TaCo5Cu2 (I4/mmm, tetragonal) was studied in BEEF-vdW, where its spin polarisation near the Fermi level equals -57.64 % and its largest spin moment on one atom equals 1.424 μB.
Na3K3Zn2NiO6 (P31m, trigonal) was studied in PBEsol, where its spin polarisation near the Fermi level equals -35.82 % and its largest spin moment on one atom equals 1.648 μB.
Within PBEsol, Cr2FeIr9 (P-3m1, trigonal) is found to have a spin polarisation near the Fermi level of 18.09 %, a shear modulus (Hill average) of 226.7 GPa, a Young's modulus (Hill average) of 555.4 GPa, a highest zone-centre vibration of the computed cell of 248.3 cm⁻¹, a largest spin moment on one atom of 2.456 μB and an energy of mixing from FeIr3 and CrIr3 in the Pm-3m structure of -2.130 meV/atom.
Rh4NiCu5 (P3m1, trigonal) (+1% biaxial strain in the (0001) plane) was studied in PBEsol, where its spin polarisation near the Fermi level equals -13.14 %, its largest spin moment on one atom equals 0.639 μB, its energy relative to the unstrained cell equals 3.297 meV/atom and its mean in-plane stress, positive in tension equals 4.008 GPa.